Computed values

Q: What does r²SCAN give for the Hf-Nb-Sn compound HfNbSn [I4mm]?
A: The unit-cell volume is 122.2 Å³, the number of formula units Z is 2 and the volume per atom is 20.37 Å³.

Task: estimate the r²SCAN result for Br3 H4 N1 Se2 [C2].
Answer: unit cell volume 497.8 Å³ and number of formula units Z 2